Cu2 Ga1 Zn8 [C2/m]; r²SCAN; unit cell volume (Z = 2): 323.2 Å³
In4Ga2Te3Se3 [P3m1]; rev-vdW-DF2; unit cell volume (12 atoms): 373.6 Å³; volume per atom: 31.13 Å³
Ag1 Au1 K2 Te2 [P-6m2]; optB88-vdW; unit cell volume: 191.8 Å³; number of formula units Z: 1
Ga2AlP2N [P3m1]; GGA-PBEsol; unit cell volume: 102.4 Å³; number of atoms in the cell: 6
Be15 Cu2 Hf2 [R-3m]; r²SCAN; unit cell volume (hexagonal axes, 57 atoms): 548.9 Å³
Ru2B3 [P63/mmc]; HSE; unit cell volume (Z = 2): 91.85 Å³; volume per atom: 9.185 Å³
Rh; GGA-PBEsol; unit cell volume (4 atoms): 53.77 Å³
In1 Mg5 [Amm2]; PET-OMAD-S (machine-learned potential); unit cell volume (Z = 2): 268.0 Å³
Pb1 Se1 Sn1 Te1 [Pmn21]; DFT-LDA; unit cell volume (Z = 2): 231.1 Å³
TiGa3 [I4/mmm]; r²SCAN; unit cell volume (Z = 6): 368.4 Å³
Ga1 Se1 [Iba2]; r2SCAN+rVV10; unit cell volume (32 atoms): 739.5 Å³
Cd1 Mg1 Mn1 Te3 [P3m1]; r²SCAN; unit cell volume (6 atoms): 201.1 Å³; volume per atom: 33.52 Å³
Cu1 Ni1 [Pm-3m]; revPBE; unit cell volume (2 atoms): 23.50 Å³
AlB2-type TaB2 [P6/mmm]; PET-OMat (a learned potential that was trained on PBE), at its own relaxed structure and not DFT's; unit cell volume (3 atoms): 27.66 Å³; volume per atom: 9.220 Å³
C1 N2 O1 Y4 [R-3m]; GGA-PBEsol; unit cell volume (hexagonal axes, Z = 6): 701.8 Å³
Co1 Ga1 V2 [Immm]; PET-OMat-S (machine-learned potential); unit cell volume: 101.1 Å³; number of atoms in the cell: 8
Na1 O12 P3 Ti2 [R-3c]; r²SCAN; unit cell volume (hexagonal axes, Z = 6): 1373 Å³
orthorhombic Ni3Sn2; r²SCAN; unit cell volume (20 atoms): 297.0 Å³; volume per atom: 14.85 Å³
Th3P4-type La3S4; PBEsol, at 300 K with vibrations, on the crystal relaxed again in that; unit cell volume (Z = 4): 647.4 Å³; volume per atom: 23.12 Å³
Co1 Ni1 Si3 W1 [Pmm2]; r²SCAN; unit cell volume (Z = 1): 81.44 Å³
6H-CdI2 [P3m1]; PBE+D3(BJ); unit cell volume (9 atoms): 318.5 Å³
RbNaGa2Si2 [P4mm]; PET-OMat-S (machine-learned potential); unit cell volume (6 atoms): 156.1 Å³
RuBi [Pnma]; GGA-PBEsol; unit cell volume (8 atoms): 160.9 Å³
ScB3C3 [P-62m]; r²SCAN; unit cell volume: 71.89 Å³; number of formula units Z: 1